compound & space group & case & method & atomic volume [Å³ per atom] \\
\hline
SrCa2As2 & P-3m1, No. 164 & ε_biax = +1.2% in the (0001) plane & mBEEF & 31.6 \\
Co2PtPdSi2 & P-4m2, No. 115 & - & PET-OMat-S (machine-learned potential) & 13.9 \\